WMoIr₂Co₄ in Amm2 | DFT-HSE06 (remark: doubtful) | conventional cell volume: 210.0 Å³ | number of formula units Z: 2
Eu₂CuN₂ in I4/mmm | DFT-r2SCAN | conventional cell volume: 161.2 Å³ | number of formula units Z: 2
RaIn₂H₆ in R3m | DFT-r2SCAN | unit cell volume (hexagonal axes, Z = 3): 561.6 Å³
NaS (sodium disulfide) in I4/mmm | DFT-r2SCAN | unit-cell volume: 229.7 Å³ | number of atoms in the cell: 8 | volume per atom: 28.71 Å³
Sc₂InC in R3̄m | DFT-PBEsol | unit cell volume (hexagonal axes): 216.1 Å³ | number of atoms in the cell: 12
CuAuF₅ in P1̄ | DFT-r2SCAN | volume of the unit cell: 95.76 Å³ | number of atoms in the cell: 7
InSCl in P3m1 | rev-vdW-DF2 | unit cell volume: 84.14 Å³ | number of atoms in the cell: 3 | volume per atom: 28.05 Å³
ZrTi2B2 in I4/mmm | TM | volume of the conventional unit cell: 127.5 Å³ | number of formula units Z: 2 | volume per atom: 12.75 Å³
In₂GaAlAs₄ in Pmm2 | DFT-r2SCAN | unit cell volume: 204.3 Å³ | number of atoms in the cell: 8 | volume per atom: 25.53 Å³
Ti₃RhCo₄Ir₄ in P2/m | r2SCAN+rVV10 | conventional cell volume (Z = 1): 158.7 Å³
NaHgF₃ in R3c | DFT-r2SCAN | unit cell volume (hexagonal axes): 439.4 Å³ | number of atoms in the cell: 30
Ge2SnSiO8 in Imm2 | SevenNet-0+D3(BJ) (machine-learned potential) | volume of the unit cell (24 atoms): 236.2 Å³
K₂SnHfSe₄ in P2/m | SevenNet-l3i5 (machine-learned potential) | volume of the conventional unit cell: 232.9 Å³ | number of atoms in the cell: 8
CsKNa2Te2 in Pmma | MACE-MPA-0 (machine-learned potential) | unit cell volume: 459.7 Å³ | number of formula units Z: 2
CaIrIn₄ in Pmma | DFT-r2SCAN | volume of the conventional unit cell: 278.2 Å³ | number of atoms in the cell: 12
Li₂Pd₃B in P4₃32 | DFT-r2SCAN | conventional cell volume: 310.8 Å³ | number of atoms in the cell: 24